Formula; Theory; Remark; Vibrational entropy S_vib at 300 K [k_B per atom]; Zero-point energy per atom [meV per atom]
melt-quenched amorphous 76.5ZnO–14.8In2O3–8.6Ga2O3 (mol%); r²SCAN+rVV10; a learned potential made the glass; 2.75; 59.8
melt-quenched amorphous 52.1ZrO2–43.8HfO2–4.2La2O3 (mol%); r²SCAN+rVV10; a learned potential made the glass; 2.41; 66.6
melt-quenched amorphous Ga12Se74Te14; r²SCAN+rVV10; a learned potential made the glass; 5.28; 24.1
melt-quenched amorphous Si95N5 (mass density 2.297 g cm⁻³); r²SCAN+rVV10; a learned potential made the glass; 2.41; 61.5
melt-quenched amorphous Si67C33 (mass density 2.599 g cm⁻³); r²SCAN+rVV10; a learned potential made the glass; 1.70; 83.8
melt-quenched amorphous 84.4SnO2–15.6Al2O3 (mol%); r²SCAN+rVV10; a learned potential made the glass; 2.14; 74.4
melt-quenched amorphous Al0.6La0.4O0.689N0.541; r²SCAN+rVV10; a learned potential made the glass; 2.25; 74.4
melt-quenched amorphous 61.3Ta2O5–38.7SiO2 (mol%); r²SCAN+rVV10; a learned potential made the glass; 2.29; 78.8